Simulation summary

Sr$_2$Sn$_2$Bi (Cmmm)
functional: BLYP
density of states within about 0.2 eV of the Fermi energy: 0.375 states/eV per atom

ZrS2 (R-3m)
functional: HSE06+D3(BJ)
remark: doubtful: it includes the strain energy of another functional's geometry
E$_f$: -1.82 eV atom⁻¹
experiment: ZrS2 (hexagonal, P-3m1): formation enthalpy = -577.4 kJ/mol (298 K)

Ba5SrZn4 (P4/mmm)
functional: r²SCAN
plasma frequency: 2.98 eV
RMS Fermi velocity: 4.00 ×10⁵ m/s
resistivity–mean free path product (ρλ): 24.0 ×10⁻¹⁶ Ω m²
min. plasma freq.: 1.80 eV
max. plasma freq.: 3.42 eV
ρ$_{0λ}$ along the best axis: 18.0 ×10⁻¹⁶ Ω m²

Pm3Pd20P6 (Fm-3m)
functional: r²SCAN
V/N: 15.9 A^3/atom

Rb$_2$NaInBr$_4$ (P2/m)
functional: r²SCAN+rVV10+SOC
E$_f$: -1.73 eV atom⁻¹

KHgAuS$_2$ (P2/c)
functional: HSE06
calculated lowest direct bandgap: 2.92 eV
calculated electronic band gap E$_g$ with SOC included: 2.39 eV
calculated minimum direct band gap with spin-orbit coupling: 2.88 eV

Mg$_6$RhZn (I4/mmm)
functional: r²SCAN
V/N: 18.8 A^3/atom

Pb(XeF$_2$)$_3$(AsF$_6$)$_2$ (C2/m)
functional: HSE06
calculated E$_{gap}$: 4.40 eV

GeTa$_2$O$_6$ (Cc), nitrogen atom occupying an oxygen lattice site (NO), site 4a at 0.42 0.42 0.08, in the growth that favours it most
functional: r²SCAN with HSE06 band edges
formation energy E$_f$ of the defect with charge +2 for a Fermi level at the top of the valence band: 1.02 eV
formation energy E$_f$ of the defect with charge +1 for a Fermi level at the top of the valence band: 1.59 eV
formation energy E$_f$ of the defect with charge 0 for a Fermi level at the top of the valence band: 2.23 eV
formation energy E$_f$ of the defect with charge -1 for a Fermi level at the top of the valence band: 3.40 eV

YCrO$_4$F (C2/m), neutral oxygen vacancy defect (VO) (site 1 of 3), 28-atom cell
functional: r²SCAN
total spin magnetic moment of the cell: 2 Bohr magnetons
maximum local spin moment: 1.434 Bohr magnetons

ordered Mg$_{0.75}$Hg$_{0.25}$Te (Pm)
functional: r²SCAN
lowest optical phonon frequency at Γ (imaginary shown as negative): 24.66 cm^-1

La$_8$RhSb$_2$ (C2/m)
functional: r²SCAN
avg. Bader vol. (La): 32.3 Å^3
avg. Bader vol. (Rh): 34.0 Å^3
avg. Bader vol. (Sb): 41.9 Å^3

monoclinic La$_2$Ti$_2$O$_7$, n-type carriers
functional: HSE06 with spin–orbit coupling
maximum power factor divided by relaxation time at 300 K: 4.7 ×10¹⁰ W/(m K² s)
maximum power factor divided by relaxation time at 600 K: 11 ×10¹⁰ W/(m K² s)
maximum power factor divided by relaxation time at 900 K: 15 ×10¹⁰ W/(m K² s)

BiSbS$_2$Te (P2/m)
functional: PET-OMAD-S+D3(BJ) (machine-learned potential)
V/N: 25.6 A^3/atom

Cs2KNp2S7 (I4/mmm)
functional: r²SCAN+rVV10
density of states at the Fermi level: 0.18 per eV per atom

RbInI$_4$ (R3c)
functional: r²SCAN with spin–orbit coupling
r2SCAN-calculated gap including spin-orbit effects: 2.67 eV

Ta$_3$Cu$_2$N (P4$_1$32)
functional: r²SCAN
G: 118 GPa
elastic modulus: 303 GPa
Poisson's ratio ν: 0.29
crystal density: 14 g/cm3
bulk modulus under hydrostatic loading: 237 GPa
universal anisotropy index A^U: 0.06

Tb4Co3Ga16 (P4/mmm)
functional: r²SCAN
imaginary part of the interband dielectric function at 3 eV: 24
imaginary part of the interband dielectric function at 5 eV: 8.7

LaRhZn (P$\bar{6}$2m)
functional: r²SCAN
shortest Rh–Zn bond length: 2.63 Å
shortest La–Rh bond length: 2.98 Å

PdAg$_6$Au (P$\bar{6}$m2)
functional: r²SCAN
Pd quadrupolar asymmetry parameter η$_Q$: 0.00

B4 MgSe, -2.25% uniaxial strain along [1-100]
functional: PBEsol
V/N: 26.0 A^3/atom

In7P4As2Sb (R3m)
functional: r²SCAN
lowest optical phonon frequency at Γ (imaginary shown as negative): 25.46 cm^-1
average κ$_L$ at 300 K: 13.95 W m-1 K-1
κ$_{ph}$(300 K) perpendicular to the c axis: 15.28 W m-1 K-1
lattice thermal conductivity parallel to c (300 K): 11.30 W m-1 K-1
isotopically pure lattice thermal conductivity κ$_{pure}$ at 300 K, averaged over x, y and z: 14.00 W m-1 K-1

Ba3Zr2Se7 (I4/mmm)
functional: r²SCAN+rVV10
elastic constant C$_{11}$: 116 GPa
elastic constant C$_{12}$: 26.1 GPa
elastic constant C$_{13}$: 31.1 GPa
elastic constant C$_{33}$: 102 GPa
elastic constant C$_{44}$: 19.3 GPa
elastic constant C$_{66}$: 23.6 GPa

Co$_2$FeAl(111)/hexagonal CdS(10$\bar{1}$0) stack
functional: r²SCAN+rVV10
minimum atom–atom distance between film and substrate: 2.17 Å
interfacial dipole shift: -0.981 eV